Li4MnCr3O8 (space group C2/m) by r2SCAN+U → magnetic moment per formula unit 0.00 μB
Cu4VO4 (space group No. 12) by r2SCAN+U (remark: the magnetic order is undecided) → magnetic moment per formula unit 1.99 μB
U3Ir (space group No. 5) by r²SCAN (remark: the magnetic order is undecided) → magnetic moment per formula unit 0.00 μB
GdAgGe (space group No. 194) by GGA-PBEsol (remark: another spin order may be lower) → magnetic moment per formula unit 7.04 μB
SrCaLaFe3O9 (space group No. 156) by SCAN (remark: another spin order may be lower) → magnetic moment per formula unit 11.85 μB
Pb2Cu(PO4)2 (space group No. 2) by r2SCAN+U → magnetic moment per formula unit 0.00 μB
RbCrVCl6 (space group No. 149) by GGA-PBEsol (remark: another spin order may be lower) → magnetic moment per formula unit 6.00 μB
Fe4Cu2Al3Ga3 (space group I4/mmm) by GGA-PBEsol → magnetic moment per formula unit 0.12 μB
Sc2Mn3Si4 (space group No. 14) by r²SCAN → magnetic moment per formula unit 0.00 μB
NaTiCl5 (space group No. 1) by r2SCAN+U → magnetic moment per formula unit 0.00 μB
Nb3Pb2N (space group I4/mmm) by r²SCAN (remark: the magnetic order is undecided) → magnetic moment per formula unit 0.62 μB
Cs6Co2O5 (space group P42/mnm) by r²SCAN → magnetic moment per formula unit 0.00 μB